Calculated properties

Within r2SCAN with HSE06 band edges, the strontium vacancy in orthorhombic strontium zirconium oxide (SrZrO3) (Pnma, no. 62) (remark: further charges may be stable) is found to have a transition level (-1/+2) above Ev of 0.73 eV, a transition level (-1/+2) below Ec of 4.58 eV, a double acceptor level (-2/-1) above Ev of 1.02 eV and a double acceptor level (-2/-1) below Ec of 4.29 eV.